Computed values

When InGa4AlSb6 (P3m1) is calculated with SOGGA, the conventional cell volume (Z = 1) is 352.4 Å³ and the volume per atom is 29.36 Å³.
We ran PET-MAD-S 1.6+D3(BJ) (machine-learned potential) on HfSSe (P3m1) and found that its volume of the conventional unit cell is 70.89 Å³, its number of atoms in the cell is 3 and its volume per atom is 23.63 Å³.
We ran r2SCAN+rVV10 on Pt3P7 (P1) and found that its conventional cell volume (Z = 8) is 1284 Å³.
We ran r²SCAN on TiWAgCu2 (I4mm) and found that its conventional cell volume is 144.7 Å³ and its number of atoms in the cell is 10.
We ran r²SCAN on In31MoO32 (I4mm) and found that its conventional cell volume (128 atoms) is 2328 Å³.
When Sr3La4O9 (R3) is calculated with r²SCAN, the unit-cell volume (hexagonal axes, 48 atoms) is 892.9 Å³ and the volume per atom is 18.60 Å³.
When EuAuGe (P-6m2) is calculated with GGA-PBEsol, the cell volume V is 65.13 Å³ and the number of formula units Z is 1.
We ran MACE-MPA-0 (machine-learned potential) on C15 Laves phase BaPd2 (Fd-3m) and found that its unit-cell volume (Z = 8) is 541.9 Å³ and its volume per atom is 22.58 Å³.
When AuAgPb3 (C2) is calculated with r²SCAN, the volume of the unit cell (Z = 4) is 525.2 Å³.
We ran r2SCAN+rVV10 on Zr2Ta2SnC3Sb (R3m) and found that its unit cell volume (hexagonal axes) is 439.6 Å³ and its number of atoms in the cell is 27.
When Mg2CdZnO4 (P3m1) is calculated with PET-MAD-S 1.6 (machine-learned potential), the volume of the conventional unit cell (8 atoms) is 102.8 Å³.
We ran r²SCAN on CuHgSI (Pna21) and found that its conventional cell volume is 424.3 Å³ and its number of atoms in the cell is 16.
We ran r²SCAN on Ca2CdF6 (Immm) and found that its conventional cell volume is 239.4 Å³ and its number of formula units Z is 2.
We ran MS1 on PbSnTeS (Pmmm) and found that its volume of the unit cell (8 atoms) is 235.7 Å³ and its volume per atom is 29.46 Å³.
When Rh13Pt3 (Amm2) is calculated with GGA-PBEsol, the unit cell volume (32 atoms) is 441.0 Å³ and the volume per atom is 13.78 Å³.
When MgZnS2 (R3m) is calculated with PET-OMAD-S+D3(BJ) (machine-learned potential), the unit cell volume (hexagonal axes) is 242.8 Å³ and the number of formula units Z is 3.
When CaCo2SiP (I4mm) is calculated with r²SCAN, the cell volume is 143.0 Å³ and the number of formula units Z is 2.
We ran MACE-MPA-0 (machine-learned potential) on cubic cesium germanium iodide (Pm-3m) and found that its unit cell volume is 218.7 Å³ and its number of atoms in the cell is 5.
When MgCdTe2 (I-42d) is calculated with PET-OMAD-S+D3(BJ) (machine-learned potential), the cell volume V is 520.1 Å³ and the number of formula units Z is 4.
When Ti3Ir2Ga3 (P-62m) is calculated with SevenNet-l3i5 (machine-learned potential), the volume of the unit cell (8 atoms) is 127.1 Å³.
We ran GGA-PBEsol on potassium chloride and found that its cell volume V (Z = 4) is 241.1 Å³.
We ran HSEsol on Th2N2Te (I4/mmm) and found that its unit cell volume is 213.8 Å³, its number of formula units Z is 2 and its volume per atom is 21.38 Å³.
When FeRu3Co2Ni2 (Fmm2) is calculated with r²SCAN (remark: doubtful), the unit-cell volume is 387.5 Å³, the number of atoms in the cell is 32 and the volume per atom is 12.11 Å³.
When Na2SrPbBr6 (R3) is calculated with TPSSh, the volume of the conventional unit cell (hexagonal axes) is 1042 Å³ and the number of atoms in the cell is 30.
When Sc6UO12 (R-3) is calculated with r²SCAN, the volume of the conventional unit cell (hexagonal axes) is 678.3 Å³, the number of formula units Z is 3 and the volume per atom is 11.90 Å³.
We ran LDA on NiZnSn2 (P-3m1) and found that its volume of the unit cell is 72.39 Å³, its number of formula units Z is 1 and its volume per atom is 18.10 Å³.
We ran OFR2 on zinc nitride (Ia-3) and found that its unit cell volume is 913.6 Å³ and its number of atoms in the cell is 80.
We ran LDA on MgYZn2Pb (I-4m2) and found that its unit cell volume (Z = 2) is 204.0 Å³ and its volume per atom is 20.40 Å³.
When Si4GeCSn2 (Pm) is calculated with r²SCAN, the unit cell volume is 167.8 Å³ and the number of atoms in the cell is 8.
We ran r²SCAN on ZnAlAsS (Pmn21) and found that its unit-cell volume is 169.9 Å³, its number of formula units Z is 2 and its volume per atom is 21.24 Å³.
When Ti6Sn2N (Fm-3m) is calculated with r²SCAN, the cell volume V is 578.5 Å³, the number of formula units Z is 4 and the volume per atom is 16.07 Å³.
When V6AlZn (Amm2) is calculated with PET-OMat-S (machine-learned potential), the unit cell volume (16 atoms) is 220.4 Å³.